## hexagonal Eu3Ge5 (10-10) (P-62m, no. 189)
RPBE results
RPBE adsorption energy of N: -0.10 eV

## orthorhombic Y3GeSi4 (010) (Amm2, no. 38)
RPBE results
RPBE adsorption energy of N: -0.29 eV

## orthorhombic LaSi (010) (Cmcm, no. 63)
RPBE results
RPBE adsorption energy of N: -0.79 eV